- Ga1 Mg2 Ni1 (P6_3/mmc, hexagonal): r2SCAN (remark: metallic, and in good metals electrons carry most of the heat) Pugh's ductility index (B/G) 1.58, longitudinal wave velocity 5.61 km/s, transverse sound velocity 3.28 km/s, mean sound velocity v_m 3.64 km/s, Debye temperature 426 K, glass limit of κ_lat 1.0 W/m·K
- C12H8AgF6N6P (P-1, triclinic): r²SCAN+rVV10 bulk modulus B_0 17 GPa
- Co8 Ti1 V3 (P-4m2, tetragonal): r2SCAN E_f -0.1 eV atom⁻¹
- InGaAs2(100) [P-4m2] [zincblende (110)] on top of ZrO2(100) [P4_2/nmc]: r²SCAN+rVV10 interface separation energy 0.66 J m-2, minimum distance across the interface d_min 1.81 angstrom, interface dipole potential step ΔV 1.24 eV